[WC] Zn6Se2STe3 (space group P31m): cell volume = 294.4 Å³, number of atoms in the cell = 12
[PET-OMAD-S (machine-learned potential)] PdTiSi (space group F-43m, No. 216): unit cell volume (12 atoms) = 196.3 Å³
[DFT-PBEsol] EuS (space group Fm-3m): conventional cell volume = 186.5 Å³, number of formula units Z = 4
[BEEF-vdW] CuCa3Sr (space group Pm-3m, No. 221): volume of the unit cell (5 atoms) = 198.1 Å³
[DFT-r2SCAN] SnCd2STeSe (space group Cmcm, No. 63): unit-cell volume (24 atoms) = 603.5 Å³
[DFT-PBEsol] Ir3Nb (space group P6_3/mmc, No. 194): unit cell volume = 116.9 Å³, number of atoms in the cell = 8
[DFT-PBEsol] NaCl-type RbI: volume of the unit cell (8 atoms) = 388.9 Å³, volume per atom = 48.61 Å³
[MACE-MPA-0 (machine-learned potential)] SnAuLu (space group P6_3mc, No. 186): unit cell volume = 138.0 Å³, number of atoms in the cell = 6, volume per atom = 22.99 Å³
[DFT-r2SCAN] rutile HfO2: unit-cell volume = 74.38 Å³, number of atoms in the cell = 6
[PET-OMAD-S (machine-learned potential)] Li4OI2 (space group I4/mmm, No. 139): unit cell volume = 249.3 Å³, number of formula units Z = 2
[DFT-PBEsol] ordered Ba0.5Sr0.5Al2Ge2 (space group Cmmm, No. 65): unit-cell volume (20 atoms) = 441.1 Å³, volume per atom = 22.06 Å³
[MACE-MPA-0 (machine-learned potential)] RbSi (space group P-62m): volume of the conventional unit cell = 553.8 Å³, number of formula units Z = 6, volume per atom = 46.15 Å³